DFT results

r2SCAN+rVV10 predicts that Bi1 In2 La1 [#123] has a DOS(EF) (with SOC) of 0.50 per eV per atom. r2SCAN gives Ba2 Bi1 Ir1 O6 [#225] a DOS(EF) (with SOC) of 0.18 per eV per atom.